Simulation summary

| formula | symmetry | functional | formation enthalpy [eV atom⁻¹] |
|---|---|---|---|
| CaS8Zr4 | C2/m | DFT-r2SCAN | -1.92 |